First-principles data

TlAl7Si16O40(O2)4 (space group P1, triclinic) by r2SCAN+rVV10 => density 3.02 g/cm³, energy above competing phases 113 meV/atom, cohesive energy 6.15 eV/atom
SrTa2SO5 (space group Cm) by r2SCAN => density 6.527 g/cm³, mean distance to the nearest neighbour 2.098 Å, lattice constant a 5.405 Å, lattice constant b 9.484 Å, lattice constant c 5.624 Å, β of the conventional cell 97.58 °
tellurantimony (Sb2Te3) by r2SCAN+D4 => density 6.28 g/cm³, energy above competing phases -36 meV/atom; vs lab value: density 6.5 g/cm³ (300 K)
Ba2Ge (space group Fm-3m, cubic) by r2SCAN => density 4.47 g/cm³, energy above competing phases 37 meV/atom, cohesive energy 3.25 eV/atom
LiCaNpO5 (space group C2/c, monoclinic) by r2SCAN => density 5.44 g/cm³
ThCo2Sn2 (space group P4/nmm) by r2SCAN => density 9.78 g/cm³, cohesive energy 4.61 eV/atom, states at Fermi level 0.58 per eV per atom
Ti64N36 glass by r2SCAN (remark: a learned potential made the glass) => density 4.817 g/cm³, mean coordination 10.353, mean bond length 2.586 Å, formation energy -1.215 eV/atom
LiCaBi (space group Pnma, orthorhombic) by r2SCAN+rVV10 => density 5.53 g/cm³, energy above competing phases -85 meV/atom, cohesive energy 3.10 eV/atom
ScRhCu2 (space group P2/m, monoclinic) by r2SCAN => density 8.12 g/cm³, energy above competing phases 48 meV/atom, cohesive energy 4.80 eV/atom, states at Fermi level 0.31 per eV per atom
amorphous Fe60Co26Nb14 by r2SCAN (remark: a learned potential made the glass) => density 8.169 g/cm³, mean coordination 12.7, mean bond length 2.631 Å, formation energy 0.0988 eV/atom
ZrNbO4 (space group P21/c, monoclinic) by r2SCAN => density 5.52 g/cm³
K2RuSnH6 (space group Fm-3m, cubic) by r2SCAN => density 4.00 g/cm³, energy above competing phases 207 meV/atom, cohesive energy 2.59 eV/atom
Hf7Rh6 (space group R-3m, rhombohedral) by r2SCAN => density 13.59 g/cm³, mean distance to the nearest neighbour 2.710 Å, lattice constant a 5.423 Å, lattice constant c 26.87 Å, mean distance from the Hf site to its first shell of neighbours 3.045 Å
O60Y40 glass by r2SCAN+rVV10 (remark: a learned potential made the glass) => density 5.09 g/cm³
FeNiPt2 (space group P4/mmm, tetragonal) by r2SCAN => density 15.49 g/cm³, energy above competing phases -25 meV/atom, cohesive energy 5.47 eV/atom, states at Fermi level 0.54 per eV per atom; vs lab value: density 15.39 g/cm³ (ferronickelplatinum)
YInN2 (space group Pmma) by r2SCAN => density 6.04 g/cm³, energy above competing phases 109 meV/atom, cohesive energy 4.94 eV/atom
non-crystalline Fe77P23 by r2SCAN (remark: a learned potential made the glass) => density 7.06 g/cm³
SnPbGe2Te6 (space group P312, trigonal) by r2SCAN+rVV10 => density 6.153 g/cm³, mean distance to the nearest neighbour 2.659 Å, lattice constant a 7.231 Å, lattice constant c 7.371 Å, mean distance from Sn to its 6 nearest neighbours 3.009 Å, mean distance from Pb to its 6 nearest neighbours 3.222 Å
amorphous Al83Hf17 oxynitride with 43% N by r2SCAN+rVV10 (remark: a learned potential made the glass) => density 4.57 g/cm³
ZrV3O9 (space group Cc, monoclinic) by r2SCAN+U => density 2.92 g/cm³, energy above competing phases 50 meV/atom
ScAg4Al (space group F-43m) by r2SCAN => density 7.524 g/cm³, mean distance to the nearest neighbour 2.853 Å, lattice constant a 7.631 Å, mean distance from the Ag site to its 6 nearest neighbours 2.698 Å
K2Li2TeSe (space group Pmc21) by r2SCAN => density 3.108 g/cm³, mean distance to the nearest neighbour 2.920 Å, lattice constant a 4.747 Å, lattice constant b 8.271 Å, lattice constant c 8.128 Å, mean distance from Te to its 4 nearest neighbours 2.917 Å
LiAlSi (space group Cmmm, orthorhombic) by r2SCAN => density 1.55 g/cm³, energy above competing phases 429 meV/atom, cohesive energy 3.10 eV/atom, states at Fermi level 0.20 per eV per atom
Ta2O5-HfO2 glass (molar ratio 61.3:38.7) by r2SCAN+rVV10 (remark: a learned potential made the glass) => density 7.954 g/cm³, Young's modulus 100.809 GPa, mean coordination of the cations 5.839, mean bond length 2.002 Å, formation energy -3.178 eV/atom